Calculated properties

crystalline NiSn
functional: r2SCAN meta-GGA
volume change on forming from the elements: -10.7 %
heat of formation: -52.6 kJ/mol
energy above competing phases: -3.6 kJ/mol

SrPdBi (space group P63/mmc)
functional: r2SCAN+rVV10
energy above hull: 41 meV/atom
cohesive energy: 3.77 eV/atom
states at Fermi level: 0.90 per eV per atom
unenhanced Sommerfeld coefficient: 6.36 mJ/(mol K²)
density: 7.88 g/cm³
formation energy with spin-orbit coupling: -0.774 eV/atom

orthorhombic Mo2WAl9 (space group Fmmm)
functional: PBEsol+DMFT
electronic heat capacity coefficient γ: 15.29 mJ/(mol K²)

orthorhombic ZrTiHf2O8 (space group Immm)
functional: PET-OMAD-S (machine-learned potential)
lowest optical phonon at the zone centre (negative if imaginary): 52.98 cm⁻¹
mean linear thermal expansion coefficient at 300 K: 5.142 10⁻⁶/K
mean Grüneisen parameter at 300 K: 1.195
heat capacity at constant pressure at 300 K: 234.0 J/(mol K)
entropy at 298.15 K: 240.6 J/(mol K)

monoclinic RbYHf2O6 (space group P21/c)
functional: first-order quasi-harmonic phonons in HSE06 (with r2SCAN's k-mesh correction)
mean linear thermal expansion at 300 K by HSE06: 9.6 10⁻⁶/K
mean linear thermal expansion from 300 to 1000 K by HSE06: 10.7 10⁻⁶/K
mean Grüneisen parameter at 300 K by HSE06: 0.96
thermal pressure coefficient at 300 K by HSE06: 2.21 MPa/K
heat capacity at constant pressure at 300 K by HSE06: 202 J/(mol K)
volume at 300 K with vibrations by HSE06: 14.51 Å³ per atom

orthorhombic La2Rh2Ga (space group Cmce)
functional: r2SCAN meta-GGA
energy above hull: 20 meV/atom
cohesive energy: 5.15 eV/atom
states at Fermi level: 0.84 per eV per atom
unenhanced Sommerfeld coefficient: 9.90 mJ/(mol K²)
density: 8.34 g/cm³

Gd3OsO7 (space group Amm2)
functional: r2SCAN meta-GGA
isochoric heat capacity (50 K): 47 J/(mol K)
isochoric heat capacity (100 K): 104 J/(mol K)
isochoric heat capacity (200 K): 182 J/(mol K)
isochoric heat capacity (298 K): 220 J/(mol K)
isochoric heat capacity (600 K): 257 J/(mol K)
isochoric heat capacity (1000 K): 268 J/(mol K)

monoclinic ZrO (zirconium monoxide) (space group C2/m)
functional: a learned potential, harmonic, on a structure that the potential relaxed and DFT didn't
ratio of the lowest phonon gap's upper edge to its lower (1 if there is no gap) by a learned potential: 1.08
zero-point energy by a learned potential: 56.7 meV per atom
vibrational entropy at 298 K by a learned potential: 42.4 J/(mol K)

orthorhombic Sc2Co3In9 (space group Cmcm)
functional: r2SCAN meta-GGA
energy above hull: 118 meV/atom
cohesive energy: 3.24 eV/atom
states at Fermi level: 0.49 per eV per atom
unenhanced Sommerfeld coefficient: 16.1 mJ/(mol K²)
density: 7.94 g/cm³

tetragonal Pt2AuGa (space group P4/mmm)
functional: r2SCAN meta-GGA
energy above hull: 84 meV/atom
cohesive energy: 4.75 eV/atom
states at Fermi level: 0.11 per eV per atom
unenhanced Sommerfeld coefficient: 1.04 mJ/(mol K²)
density: 17.58 g/cm³
formation energy with spin-orbit coupling: -0.331 eV/atom

cubic Mg3Zn2Al (space group Fd-3m)
functional: r2SCAN meta-GGA
energy above hull: 0.0 meV/atom
cohesive energy: 2.04 eV/atom
states at Fermi level: 0.28 per eV per atom
unenhanced Sommerfeld coefficient: 3.90 mJ/(mol K²)
density: 3.51 g/cm³

Ba8Pt3Cu (space group R-3m)
functional: r2SCAN+rVV10
energy above hull: 40 meV/atom
cohesive energy: 3.84 eV/atom
states at Fermi level: 0.69 per eV per atom
unenhanced Sommerfeld coefficient: 19.6 mJ/(mol K²)
density: 5.37 g/cm³
formation energy with spin-orbit coupling: -0.448 eV/atom